Simulation summary

Calculations on orthorhombic Cs₃AuGe₄ (Pmmn, no. 59) (-1.5% uniaxial strain along [010]) with DFT (LDA) yield a theoretical direct band gap of 1.040 eV. Calculations on D022 TaPt₃ (I4/mmm, no. 139) with DFT (r2SCAN) yield an E_form of -0.8 eV per atom. Calculations on PdFeCo6 (Cmmm) with DFT-PBEsol yield an E_form of 0.1 eV per atom. With DFT (r2SCAN), we obtain for tetragonal Fe₂NiAu (P4/mmm, no. 123) a ρλ along the worst axis of 10.1 ×10⁻¹⁶ Ω m² and a transport spin polarisation of 55 %. With r2SCAN with HSE06 band edges, we obtain for Se on the S site in rhombohedral ordered MgSe₀.₅S₀.₅ (R-3m, no. 166) (in the growth that favours it most) a formation energy in the 0 charge state with the Fermi level at the valence band maximum of -0.08 eV. Calculations on NaHSO4·H2O (Cc) with DFT (r2SCAN) yield a maximum squared thickness-shear coupling factor of 2.3 %, a maximum clamped-film piezoelectric constant e31,f of 0.18 C/m² and a maximum harvesting FOM (e31,f)²/(ε_0ε_r) of 0.86 GPa. With DFT-PBEsol, we obtain for NiAg8In5 (Amm2) (at 5 GPa) a theoretical band gap of 0.0 eV. With r2SCAN+rVV10, we obtain for monoclinic SrAlSb₂ (C2/c, no. 15) an electron eff. mass (22° off the (100) normal) of 0.13 m0, an electron effective mass at 7° from [10−1] of 2.2 m0 and a conduction-band effective mass along b of 2.5 m0.